r2SCAN run on NaAgH₂ (I4̄2d, tetragonal) finished: net magnetic moment per f.u. = 0.00 μ_B
r2SCAN run on Zr₃O₃N₂ (Cc, monoclinic) finished: net magnetic moment per f.u. = 0.00 μ_B